r2SCAN predicts that trigonal PuGa₃ (remark: metallic, and in good metals electrons carry most of the heat) has a bulk/shear modulus ratio of 1.65, a longitudinal sound velocity of 3.74 km s⁻¹, a shear-wave speed c_s of 2.16 km s⁻¹, a mean sound velocity v_m of 2.40 km s⁻¹, a characteristic Debye temperature Θ of 266 K and a minimum lattice thermal conductivity κ_min of 0.62 W/mK.
r2SCAN+U predicts that Cu₂Mn₃O₈ (No. 12) has a bulk/shear modulus ratio of 2.14, a longitudinal sound velocity of 6.96 km s⁻¹, a shear-wave speed c_s of 3.73 km s⁻¹, a mean sound velocity v_m of 4.17 km s⁻¹, a characteristic Debye temperature Θ of 575 K and a minimum lattice thermal conductivity κ_min of 1.7 W/mK.
r2SCAN+U predicts that NaFe₃(PO₄)₃ (No. 15) has a bulk/shear modulus ratio of 2.11, a longitudinal sound velocity of 6.98 km s⁻¹, a shear-wave speed c_s of 3.76 km s⁻¹, a mean sound velocity v_m of 4.20 km s⁻¹, a characteristic Debye temperature Θ of 559 K and a minimum lattice thermal conductivity κ_min of 1.6 W/mK.
r2SCAN gives ZrCu8In3 (R3m) (remark: metallic, and in good metals electrons carry most of the heat) a bulk/shear modulus ratio of 2.42, a longitudinal sound velocity of 4.73 km s⁻¹, a shear-wave speed c_s of 2.44 km s⁻¹, a mean sound velocity v_m of 2.74 km s⁻¹, a characteristic Debye temperature Θ of 333 K and a minimum lattice thermal conductivity κ_min of 0.90 W/mK.
r2SCAN gives Mg3CuGa3 (C2/m) (remark: metallic, and in good metals electrons carry most of the heat) a bulk/shear modulus ratio of 2.23, a longitudinal sound velocity of 4.76 km s⁻¹, a shear-wave speed c_s of 2.52 km s⁻¹, a mean sound velocity v_m of 2.82 km s⁻¹, a characteristic Debye temperature Θ of 319 K and a minimum lattice thermal conductivity κ_min of 0.79 W/mK.
r2SCAN predicts that Na₂MoO₃(SeO₃) (No. 198) has a bulk/shear modulus ratio of 1.89, a longitudinal sound velocity of 4.70 km s⁻¹, a shear-wave speed c_s of 2.62 km s⁻¹, a mean sound velocity v_m of 2.91 km s⁻¹, a characteristic Debye temperature Θ of 356 K and a minimum lattice thermal conductivity κ_min of 0.93 W/mK.
r2SCAN gives PrCuGa₃ (No. 107) (remark: metallic, and in good metals electrons carry most of the heat) a bulk/shear modulus ratio of 1.78, a longitudinal sound velocity of 4.61 km s⁻¹, a shear-wave speed c_s of 2.62 km s⁻¹, a mean sound velocity v_m of 2.91 km s⁻¹, a characteristic Debye temperature Θ of 327 K and a minimum lattice thermal conductivity κ_min of 0.78 W/mK.
r2SCAN predicts that Co₂NiPt (No. 123) (remark: metallic, and in good metals electrons carry most of the heat) has a bulk/shear modulus ratio of 2.34, a longitudinal sound velocity of 5.24 km s⁻¹, a shear-wave speed c_s of 2.73 km s⁻¹, a mean sound velocity v_m of 3.06 km s⁻¹, a characteristic Debye temperature Θ of 397 K and a minimum lattice thermal conductivity κ_min of 1.1 W/mK.
r2SCAN gives Ba₂MgAu₃Ge₄ (No. 115) (remark: metallic, and in good metals electrons carry most of the heat) a bulk/shear modulus ratio of 2.04, a longitudinal sound velocity of 3.66 km s⁻¹, a shear-wave speed c_s of 1.99 km s⁻¹, a mean sound velocity v_m of 2.22 km s⁻¹, a characteristic Debye temperature Θ of 232 K and a minimum lattice thermal conductivity κ_min of 0.52 W/mK.
r2SCAN predicts that V3Mo2B6 (Cmmm) (remark: metallic, and in good metals electrons carry most of the heat) has a bulk/shear modulus ratio of 1.37, a longitudinal sound velocity of 9.44 km s⁻¹, a shear-wave speed c_s of 5.74 km s⁻¹, a mean sound velocity v_m of 6.34 km s⁻¹, a characteristic Debye temperature Θ of 903 K and a minimum lattice thermal conductivity κ_min of 2.7 W/mK.